| Formula | Symmetry | Method | Result |
|---|---|---|---|
| Sr2Pt | P-62m, #189 | r2SCAN meta-GGA | mean Bader charge (Sr) 1.19 e; mean Bader charge (Pt) -2.38 e |
| MnNiIr2 | I4/mmm, #139 | r2SCAN meta-GGA | mean Bader charge (Mn) 0.94 e; mean Bader charge (Ni) 0.22 e; mean Bader charge (Ir) -0.58 e |
| NbRh2Zn | Pmmn, #59 | r2SCAN meta-GGA | mean Bader charge (Nb) 1.40 e; mean Bader charge (Rh) -0.81 e; mean Bader charge (Zn) 0.21 e |
| Cs6NiSi2S8 | P-1, #2 | r2SCAN+rVV10 | mean Bader charge (Cs) 0.81 e; mean Bader charge (Ni) 0.54 e; mean Bader charge (Si) 2.69 e; mean Bader charge (S) -1.35 e |
| Hf2CN | R-3m, #166 | r2SCAN meta-GGA | mean Bader charge (Hf) 2.08 e; mean Bader charge (C) -2.22 e; mean Bader charge (N) -1.94 e |
| Ba5Bi2Sb | Pbam | r2SCAN+rVV10 | mean Bader charge (Ba) 1.14 e; mean Bader charge (Bi) -1.88 e; mean Bader charge (Sb) -1.91 e |
| Ca2Pt3Al4Si | P-4m2, #115 | r2SCAN meta-GGA | mean Bader charge (Ca) 1.43 e; mean Bader charge (Pt) -2.95 e; mean Bader charge (Al) 1.82 e; mean Bader charge (Si) -1.28 e |
| MnNiSi2 | Cm, #8 | r2SCAN meta-GGA | mean Bader charge (Mn) 0.02 e; mean Bader charge (Ni) -0.48 e; mean Bader charge (Si) 0.23 e |
| La2CoAl4Ge2 | I4/mmm | r2SCAN meta-GGA | mean Bader charge (La) 1.24 e; mean Bader charge (Co) -3.95 e; mean Bader charge (Al) 1.37 e; mean Bader charge (Ge) -2.00 e |
| TaNb2C3 | C2/m, #12 | r2SCAN meta-GGA | mean Bader charge (Ta) 2.04 e; mean Bader charge (Nb) 1.83 e; mean Bader charge (C) -1.90 e |
| BaCuGa3 | Cmcm, #63 | r2SCAN meta-GGA | mean Bader charge (Ba) 1.20 e; mean Bader charge (Cu) -0.44 e; mean Bader charge (Ga) -0.25 e |
| Y2CoRu3 | R-3m, #166 | r2SCAN meta-GGA | mean Bader charge (Y) 1.58 e; mean Bader charge (Co) -0.37 e; mean Bader charge (Ru) -0.93 e |
| EuMgCdAs2 | P3m1, #156 | r2SCAN meta-GGA | mean Bader charge (Eu) 1.38 e; mean Bader charge (Mg) 1.60 e; mean Bader charge (Cd) 0.38 e; mean Bader charge (As) -1.68 e |
| Co12P7 | P-6, #174 | r2SCAN meta-GGA | mean Bader charge (Co) 0.25 e; mean Bader charge (P) -0.42 e |
| Pt4GaSi3 | Pm, #6 | r2SCAN meta-GGA | mean Bader charge (Pt) -1.09 e; mean Bader charge (Ga) 0.79 e; mean Bader charge (Si) 1.19 e |
| Ti3Nb3Sn2 | Pmm2, #25 | r2SCAN meta-GGA | mean Bader charge (Ti) 0.86 e; mean Bader charge (Nb) 0.04 e; mean Bader charge (Sn) -1.36 e |
| BaMg4Au | Pmma | r2SCAN meta-GGA | mean Bader charge (Ba) 1.05 e; mean Bader charge (Mg) 0.73 e; mean Bader charge (Au) -3.96 e |
| Ni12CuB5 | Immm | r2SCAN meta-GGA | mean Bader charge (Ni) 0.08 e; mean Bader charge (Cu) -0.09 e; mean Bader charge (B) -0.17 e |
| ordered Sr0.75Ca0.25Mg | P4/mmm, #123 | r2SCAN meta-GGA | mean Bader charge (Sr) 1.14 e; mean Bader charge (Ca) 1.20 e; mean Bader charge (Mg) -1.15 e |
| Tl2TiBr2Cl4 | C2/m | r2SCAN+rVV10 | mean Bader charge (Tl) 0.79 e; mean Bader charge (Ti) 2.05 e; mean Bader charge (Br) -0.56 e; mean Bader charge (Cl) -0.63 e |
| Ba3Rh2RuO9 | R3m | r2SCAN meta-GGA | mean Bader charge (Ba) 1.64 e; mean Bader charge (Rh) 1.44 e; mean Bader charge (Ru) 1.98 e; mean Bader charge (O) -1.08 e |
| MnNi5Pt6 | Cmmm, #65 | r2SCAN meta-GGA | mean Bader charge (Mn) 1.03 e; mean Bader charge (Ni) 0.41 e; mean Bader charge (Pt) -0.51 e |
| NaCd2ZnF8 | Cmmm | r2SCAN meta-GGA | mean Bader charge (Na) 0.91 e; mean Bader charge (Cd) 1.55 e; mean Bader charge (Zn) 1.70 e; mean Bader charge (F) -0.71 e |
| BaAg2GeS4 | I-42m, #121 | r2SCAN meta-GGA | mean Bader charge (Ag) 0.41 e; mean Bader charge (Ba) 1.54 e; mean Bader charge (Ge) 1.44 e; mean Bader charge (S) -0.95 e |
| TiNbSi2P2 | P4mm | r2SCAN meta-GGA | mean Bader charge (Ti) 1.46 e; mean Bader charge (Nb) 1.30 e; mean Bader charge (Si) -0.45 e; mean Bader charge (P) -0.93 e |
| C5H7Cl2N5O | Pnma, #62 | r2SCAN+rVV10 | mean Bader charge (C) 1.21 e; mean Bader charge (H) 0.49 e; mean Bader charge (O) -1.23 e; mean Bader charge (N) -1.34 e; mean Bader charge (Cl) -0.77 e |
| La11Ni4Al9 | Cmmm | r2SCAN meta-GGA | mean Bader charge (La) 1.11 e; mean Bader charge (Ni) -1.23 e; mean Bader charge (Al) -0.82 e |
| Tl2CaMnBr6 | R-3, #148 | r2SCAN+U+rVV10 | mean Bader charge (Tl) 0.73 e; mean Bader charge (Ca) 1.55 e; mean Bader charge (Mn) 1.38 e; mean Bader charge (Br) -0.73 e |
| MnCo4Zn2 | Cmmm | r2SCAN meta-GGA | mean Bader charge (Mn) 0.45 e; mean Bader charge (Co) -0.14 e; mean Bader charge (Zn) 0.06 e |
| La5SbTe5 | C2/m, #12 | r2SCAN+rVV10 | mean Bader charge (La) 1.62 e; mean Bader charge (Sb) -1.71 e; mean Bader charge (Te) -1.28 e |
| La8Al2Si | C2/m, #12 | r2SCAN meta-GGA | mean Bader charge (La) 0.67 e; mean Bader charge (Al) -1.69 e; mean Bader charge (Si) -1.96 e |
| Bi4CdS7 | Cm, #8 | r2SCAN+rVV10 | mean Bader charge (Bi) 1.37 e; mean Bader charge (Cd) 1.00 e; mean Bader charge (S) -0.93 e |